PET-OMAD-S (machine-learned potential) predicts that CdSrRb₂Sb₂ (space group P4̄m2, no. 115) has a shear modulus (VRH average) of 10.08 GPa, a Hill Young's modulus EH of 25.75 GPa, a stiffness matrix element C11 of 35.03 GPa, a stiffness matrix element C12 of 12.50 GPa, a stiffness matrix element C13 of 12.29 GPa and a stiffness matrix element C33 of 29.91 GPa.
DFT-PBEsol predicts that ZnMg₃S₃Te (space group Pm, no. 6) has a cell volume per atom of 24 Å³ per atom.